First-principles data

Q: What does r²SCAN+U give for orthorhombic LiMnO2?
A: The average Bader charge of Li is 0.91 e, the average Bader charge of Mn is 1.77 e and the average Bader charge of O is -1.34 e.

Task: estimate the r²SCAN+rVV10 result for triclinic Tl2HgReCl8 [P-1, no. 2].
Answer: average Bader charge of Tl 0.78 e, average Bader charge of Hg 0.88 e, average Bader charge of Re 1.82 e and average Bader charge of Cl -0.53 e

Q: What does r²SCAN give for Y5Ru2In [I4/mcm]?
A: The average Bader charge of Y is 1.38 e, the average Bader charge of Ru is -2.35 e and the average Bader charge of In is -2.21 e.

Q: What does r²SCAN give for monoclinic SrS3O9 [P2_1, no. 4]?
A: The average Bader charge of Sr is 1.77 e, the average Bader charge of S is 3.51 e and the average Bader charge of O is -1.37 e.

Task: estimate the r²SCAN result for MgZrTi3S8 [R-3m].
Answer: average Bader charge of Mg 1.71 e, average Bader charge of Zr 2.11 e, average Bader charge of Ti 1.80 e and average Bader charge of S -1.15 e

Task: estimate the r²SCAN result for Zr3C2O [C2/m].
Answer: average Bader charge of Zr 1.95 e, average Bader charge of C -2.17 e and average Bader charge of O -1.50 e

Task: estimate the r²SCAN result for hexagonal Ce3PdPt2Sn3 [P-62m, no. 189].
Answer: average Bader charge of Ce 1.49 e, average Bader charge of Pd -0.97 e, average Bader charge of Pt -1.57 e and average Bader charge of Sn -0.12 e

Q: What does r²SCAN give for orthorhombic PtSiP [Pbca, no. 61]?
A: The average Bader charge of Pt is -1.00 e, the average Bader charge of Si is 1.50 e and the average Bader charge of P is -0.50 e.

Task: estimate the r²SCAN result for tetragonal Ca2Pd7InP3 [I-4m2, no. 119].
Answer: average Bader charge of Ca 1.44 e, average Bader charge of Pd -0.33 e, average Bader charge of In 0.79 e and average Bader charge of P -0.45 e

Q: What does r²SCAN+U+rVV10 give for rhombohedral Ca3MnI8 [R-3m, no. 166]?
A: The average Bader charge of Ca is 1.51 e, the average Bader charge of Mn is 1.23 e and the average Bader charge of I is -0.72 e.

Q: What does r²SCAN give for Y2Rh2Si3 [Cmcm]?
A: The average Bader charge of Y is 1.68 e, the average Bader charge of Rh is -0.95 e and the average Bader charge of Si is -0.49 e.

Q: What does r²SCAN+rVV10 give for monoclinic InAl2As3 [Cc, no. 9]?
A: The average Bader charge of In is 0.84 e, the average Bader charge of Al is 2.08 e and the average Bader charge of As is -1.67 e.

Task: estimate the r²SCAN+rVV10 result for rhombohedral Tl4Y3NpTe8 [R-3m, no. 166].
Answer: average Bader charge of Tl 0.50 e, average Bader charge of Y 1.85 e, average Bader charge of Np 1.65 e and average Bader charge of Te -1.15 e

Q: What does r²SCAN give for orthorhombic NaAc(CO3)2 [Pmc2_1, no. 26]?
A: The average Bader charge of Na is 0.90 e, the average Bader charge of Ac is 2.41 e, the average Bader charge of C is 2.35 e and the average Bader charge of O is -1.34 e.

Q: What does r²SCAN give for GaP2O6F [C2/c]?
A: The average Bader charge of Ga is 2.21 e, the average Bader charge of P is 3.91 e, the average Bader charge of O is -1.54 e and the average Bader charge of F is -0.79 e.

Q: What does r²SCAN give for tetragonal MgHf2Zn2 [P4/mbm, no. 127]?
A: The average Bader charge of Mg is 1.48 e, the average Bader charge of Hf is 0.99 e and the average Bader charge of Zn is -1.73 e.

Q: What does r²SCAN give for hexagonal NiAuS2 [P6_3/mmc, no. 194]?
A: The average Bader charge of Ni is 0.79 e, the average Bader charge of Au is 0.16 e and the average Bader charge of S is -0.47 e.

Task: estimate the r²SCAN result for monoclinic Ba2Hf3O8 [C2/m, no. 12].
Answer: average Bader charge of Ba 1.62 e, average Bader charge of Hf 2.66 e and average Bader charge of O -1.40 e

Q: What does r²SCAN give for orthorhombic Sc3CoAu [Fmmm, no. 69]?
A: The average Bader charge of Sc is 1.41 e, the average Bader charge of Co is -2.34 e and the average Bader charge of Au is -1.90 e.

Q: What does r²SCAN give for monoclinic Na3GaCr2Se6 [C2/m, no. 12]?
A: The average Bader charge of Na is 0.85 e, the average Bader charge of Ga is 1.17 e, the average Bader charge of Cr is 1.30 e and the average Bader charge of Se is -1.05 e.

Q: What does r²SCAN give for tetragonal W2Fe [I4/mcm, no. 140]?
A: The average Bader charge of W is 0.35 e and the average Bader charge of Fe is -0.70 e.

Task: estimate the r²SCAN result for tetragonal Mg2ZrRh4Sn [P4/mmm, no. 123].
Answer: average Bader charge of Mg 1.60 e, average Bader charge of Zr 1.66 e, average Bader charge of Rh -1.33 e and average Bader charge of Sn 0.47 e

Q: What does r²SCAN+U+rVV10 give for monoclinic Cu(BF4)2 [C2/m, no. 12]?
A: The average Bader charge of Cu is 1.51 e, the average Bader charge of B is 2.52 e and the average Bader charge of F is -0.82 e.

Q: What does r²SCAN give for tetragonal K2SnCl2F4 [I4/mmm, no. 139]?
A: The average Bader charge of K is 0.91 e, the average Bader charge of Sn is 2.63 e, the average Bader charge of Cl is -0.67 e and the average Bader charge of F is -0.77 e.